First-principles data

Ga2S2Te [I41md], -3% uniaxial strain along [100]
functional: GGA-PBEsol
remark: without LO-TO splitting
highest-frequency Γ mode without LO–TO splitting: 380 cm^-1

Ag4 Au1 Sb2 Sn1 [P-4m2]
functional: PET-MAD-S 1.6 (machine-learned potential)
remark: without LO-TO splitting
highest-frequency Γ mode without LO–TO splitting: 123 cm^-1